Calculations on a random alloy of Nb3Si0.5Ga1.5 (space group P4/mbm) with r2SCAN yield an alloy formation energy relative to the end members of -20.6 meV per atom, a regular solution parameter Ω of -0.275 eV per shared site, a crystallographic density D$_x$ of 7.99 g/cm³ and a (V − V$_{Vegard}$)/V$_{Vegard}$ of 0.0 %.

Calculations on the random-alloy phase of CuGa(S$_{1-x}$Se$_x$)$_2$ (x = 0.625) (space group I-42d, #122) with r2SCAN yield an alloy formation energy relative to the end members of 7.1 meV per atom, a regular solution parameter Ω of 0.061 eV per shared site, a crystallographic density D$_x$ of 5.17 g/cm³ and a (V − V$_{Vegard}$)/V$_{Vegard}$ of -0.1 %.

Calculations on the random-alloy phase of Ca$_x$Y$_{1-x}$VO$_3$ (x = 0.5) (space group Pnma, #62) with r²SCAN+U yield an alloy formation energy relative to the end members of -4.1 meV per atom, a regular solution parameter Ω of -0.082 eV per shared site, a net spin moment m$_s$ of 0.30 Bohr magnetons per atom, a crystallographic density D$_x$ of 4.93 g/cm³ and a (V − V$_{Vegard}$)/V$_{Vegard}$ of -0.2 %.

With r²SCAN+rVV10, we obtain for the random-alloy phase of Hf(S$_{1-x}$Se$_x$)$_2$ (x = 0.889) (space group P-3m1, #164) an alloy formation energy relative to the end members of 1.0 meV per atom, a regular solution parameter Ω of 0.016 eV per shared site, a crystallographic density D$_x$ of 7.23 g/cm³ and a (V − V$_{Vegard}$)/V$_{Vegard}$ of 0.2 %.

With r²SCAN+rVV10, we obtain for the random-alloy phase of MgTe$_{1-x}$Se$_x$ (x = 0.896) (space group P6$_3$mc, #186) an alloy formation energy relative to the end members of 6.4 meV per atom, a regular solution parameter Ω of 0.138 eV per shared site, a crystallographic density D$_x$ of 3.36 g/cm³ and a (V − V$_{Vegard}$)/V$_{Vegard}$ of -0.1 %.

With r2SCAN, we obtain for a random alloy of Ta2.25Zr0.75AlC2 (space group P63/mmc) an alloy formation energy relative to the end members of 5.0 meV per atom, a regular solution parameter Ω of 0.053 eV per shared site, a crystallographic density D$_x$ of 10.57 g/cm³ and a (V − V$_{Vegard}$)/V$_{Vegard}$ of -0.6 %.

With r2SCAN, we obtain for a random alloy of Zr0.75Mg0.25 (space group P63/mmc) an alloy formation energy relative to the end members of 38.7 meV per atom, a regular solution parameter Ω of 0.206 eV per shared site, a crystallographic density D$_x$ of 5.38 g/cm³ and a (V − V$_{Vegard}$)/V$_{Vegard}$ of -1.1 %.

Calculations on the random-alloy phase of Hf$_x$Mg$_{1-x}$Rh (x = 0.5) (space group Pm-3m, #221) with r2SCAN yield an alloy formation energy relative to the end members of -200.3 meV per atom, a regular solution parameter Ω of -1.602 eV per shared site, a crystallographic density D$_x$ of 10.61 g/cm³ and a (V − V$_{Vegard}$)/V$_{Vegard}$ of 0.2 %.